Q: What does optPBE-vdW give for ordered Ga0.2Al0.8As0.2Sb0.8 [Imm2, orthorhombic] (remark: doubtful: it includes the strain energy of another functional's geometry)?
A: The ΔHf is -0.25 eV/atom.

Task: estimate the DFT (r2SCAN) result for cesium nickel copper hydride (CsNiCuH6) [P312, trigonal].
Answer: ΔHf -0.10 eV/atom

Task: estimate the DFT (r2SCAN) result for Zr2Cu2In [Cmmm].
Answer: ΔHf -0.30 eV/atom

Task: estimate the DFT (LDA) result for C3H7NO2Se [P2_12_12_1, orthorhombic] (remark: doubtful: it includes the strain energy of another functional's geometry).
Answer: ΔHf -0.56 eV/atom

Task: estimate the r2SCAN+rVV10 result for C8H8Br2N2O3 [Cc].
Answer: ΔHf -0.11 eV/atom

Task: estimate the r2SCAN+rVV10 result for hexagonal germanium(II) selenide.
Answer: ΔHf -0.24 eV/atom
Experiment gives GeSe (Pnma) a formation enthalpy of -50.3 kJ/mol (298.15 K, fluorine combustion calorimetry).

Task: estimate the r2SCAN+U result for titanium vanadium oxide (TiV3O8) [P1, triclinic].
Answer: ΔHf -2.65 eV/atom

Task: estimate the DFT (r2SCAN) result for titanium tantalum carbide (Ti4TaC4) [I4/m, tetragonal].
Answer: ΔHf -0.90 eV/atom

Q: What does DFT-PBEsol give for TaNb5Co7 [R3m]?
A: The ΔHf is -0.23 eV/atom.

Q: What does DFT (r2SCAN) give for In4AlP5 [R3m]?
A: The ΔHf is -0.43 eV/atom.

Task: estimate the DFT (r2SCAN) result for scandium selenide (Sc3Se4) [Cmmm, orthorhombic].
Answer: ΔHf -1.96 eV/atom

Task: estimate the DFT (r2SCAN) result for La2CuCdAs2O2 [P-4m2].
Answer: ΔHf -1.94 eV/atom

Task: estimate the DFT (r2SCAN) result for ZnRuSbO6 [P4_2nm, tetragonal].
Answer: ΔHf -1.36 eV/atom

Task: estimate the DFT (r2SCAN) result for ordered HgAlSe0.5Te1.5 [C2, monoclinic].
Answer: ΔHf -0.30 eV/atom

Task: estimate the DFT (r2SCAN) result for Sr3Mg2Zn7 [R-3m].
Answer: ΔHf -0.18 eV/atom

Q: What does r2SCAN+U give for vanadium difluoride [Pnma, orthorhombic]?
A: The ΔHf is -2.94 eV/atom.